Computed values

r²SCAN gives Sr4CaSi2 (P21/m) (remark: the magnetic order is undecided) a net magnetic moment of 0.18 μB per formula unit.
rev-vdW-DF2 gives monoclinic VTiHfS4Te2 (Cm) (remark: another spin order may be lower) a magnetic moment of 1.87 μB/formula unit.
r²SCAN predicts that orthorhombic InPd2Ca6 (Immm) has a total magnetic moment per formula unit of 0.69 μB.
r²SCAN+rVV10 predicts that 1T-iron ditelluride has a net moment per formula unit of 0.00 μB.
SOGGA11 gives CrVTiN3 (P3m1) (remark: not the ground state) a magnetic moment of 2.19 μB per formula unit.
r²SCAN predicts that cubic Zn4Na3F12 (Im-3) has a total spin moment of 0.90 μB/formula unit.
r²SCAN+rVV10 predicts that trigonal UNa2Br6 (P-31m) has a total spin moment of 0.00 μB/formula unit.
r²SCAN+U gives trigonal Ni3SiO5 (P-31m) a net moment per formula unit of 0.00 μB.
MGGAC gives cubic CuRbCs2F6 (Fm-3m) (remark: other calculations of this phase find no net moment) a total spin moment of 2.0 μB/formula unit.
r²SCAN gives Cr2FeNi9 (P4/mmm) a net moment of 13.21 μB/formula unit.
r²SCAN+rVV10 predicts that orthorhombic TiAsTe (Immm) has a magnetic moment of 0.00 μB/formula unit.
GGA-PBE predicts that orthorhombic Ni2Pd (Immm) has a net moment of 1.66 μB/formula unit.
r²SCAN+rVV10 gives monoclinic PuInCl4 (C2/c) a total magnetic moment of 5.00 μB/formula unit.
rSCAN predicts that Li2Mn3NbO8 (C2/m) has a net moment of 4.00 μB/formula unit.
r²SCAN gives tetragonal Y2Si (I4/mmm) (remark: the magnetic order is undecided) a net magnetic moment of 0.10 μB per formula unit.
r²SCAN gives tetragonal SrTl4Te3 (I4/mcm) a magnetic moment per formula unit of 0.00 μB.
r²SCAN gives cubic SnAl3Cu8Ti4 (Pm-3m) a magnetic moment of 0.00 μB/formula unit.
r²SCAN gives hexagonal Pt2Co2SiGe (P-6m2) (remark: another spin order may be lower) a total magnetic moment of 3.10 μB per formula unit.
r²SCAN gives hexagonal IrGe (P63/mmc) a net moment of 0.00 μB/formula unit.
PW91 predicts that cubic MgTm (Pm-3m) (remark: other calculations of this phase find no net moment) has a total magnetic moment of 1.23 μB/formula unit.
r²SCAN gives rhombohedral Np3GaRb2O12 (R-3m) a total spin moment of 0.00 μB/formula unit.
LDA+U predicts that monoclinic MnCuLi4O4 (P2/m) (remark: another spin order may be lower) has a magnetic moment of 5.07 μB/formula unit.
r²SCAN predicts that Lu3ScO6 (C2/m) has a net moment of 0.00 μB/formula unit.
r²SCAN gives tetragonal NiTiY (P4/nmm) a total magnetic moment of 0.00 μB/formula unit.